{"compound": "Ca2Ni4AlGe3", "space_group": "P-4m2", "method": "r2SCAN", "ħω_p (intraband, unscreened) [eV]": 4.67, "minimum Drude plasma frequency over polarization directions [eV]": 3.82, "energy of the lowest plasmon mode [eV]": 15.65, "−Re(ε)/Im(ε) at a wavelength of 633 nm": 0.49, "total solar absorptance of an opaque surface [%]": 35, "daylight transmittance of a 10 nm film [%]": 36}
{"compound": "ScZr4N4", "space_group": "I4/m", "method": "isotropic Eliashberg theory in r2SCAN", "isotropic Eliashberg Tc [K]": 10.7}
{"compound": "LaRhCuAl5", "space_group": "Imm2", "method": "r2SCAN", "hyperbolic bandwidth [eV]": 0.00, "interband ε2 averaged over 800–2500 nm": 34}
{"compound": "α-quartz GeO2", "space_group": "P3121", "method": "r2SCAN", "mean αL (1000 K) [ppm/K]": 10.4, "mean αL (1300 K) [ppm/K]": 10.6}
{"compound": "MgSn3", "space_group": "Pm-3m", "system": "119Sn Mössbauer spectrum", "method": "r2SCAN", "Sn IS vs. CaSnO3 or SnO2 [mm/s]": 2.77, "ΔEQ(Sn) [mm/s]": -0.45, "Vzz(Sn) [×10²¹ V/m²]": 5.44, "η of the EFG at Sn": 0.00}
{"compound": "YCo2P2", "space_group": "I4/mmm", "system": "-2.4% biaxial strain in the (100) plane, other dimensions held", "method": "r2SCAN", "DOS within ~0.2 eV of EF [states/eV per atom]": 0.314, "spin polarization near the Fermi level [%]": 4.01, "largest single-site spin moment (m_max) [μ_B]": 0.809, "strain energy Es [meV per atom]": 20.11, "half-trace of the in-plane stress tensor (compression negative) [GPa]": -10.41}
{"compound": "Cs2Cu3CrF12", "space_group": "R-3m", "method": "r2SCAN+U", "volume per atom [Å³ per atom]": 15.6}
{"compound": "Zn4SSeTe2", "space_group": "Amm2", "method": "OFR2", "formation energy from the elements [eV per atom]": -0.62}
{"compound": "Y3Pd2Zn9", "space_group": "Immm", "method": "r2SCAN", "bulk modulus B [GPa]": 95}
{"compound": "CaNiPtSi2", "space_group": "I-4m2", "method": "r2SCAN", "calculated Eg^SOC [eV]": 0.00}
{"compound": "Pd2NiPtSi2", "space_group": "P21/m", "system": "4 + 4 superlattice", "method": "PBEsol", "remark": "doubtful: the k-mesh, or the interpolation on it, may be too coarse", "DOS within ~0.4 eV of EF [states/eV per atom]": 0.226}
{"compound": "ordered Sc0.2Al0.8N", "space_group": "Cmc21", "system": "no spin", "method": "r2SCAN", "mass density [g/cm³]": 3.34, "cohesive energy [eV per atom]": 5.89}